First-principles data

Crystal	Symmetry	Method	V/N [Å3/atom]
Ca2In3Ga2	C2/m	r²SCAN	24